Simulation summary

formula	space group	method	top of the phonon spectrum by PBEsol [cm⁻¹]	most imaginary phonon (negative, or 0 if there is none) by PBEsol [cm⁻¹]	lowest optical phonon at Γ (negative if imaginary) by PBEsol [cm⁻¹]	harmonic heat capacity at 298 K by PBEsol [J/(mol K)]
NiZr2N2	#139	PBEsol, harmonic	641	0	163	98.5